DFT results

According to ensemble Monte Carlo (on r2SCAN's valleys corrected by HSE06, with an input set by hand), K2NiF4-type Sr<sub>2</sub>TiO<sub>4</sub> (bands: hse06, direction: fastest, kelvin: 300, field: 300, length: 50, mass: 1.0) (remark: with an input chosen by hand, still rising where the simulation ends) has an electron peak velocity v<sub>peak</sub> of 0.79 10⁷ cm/s.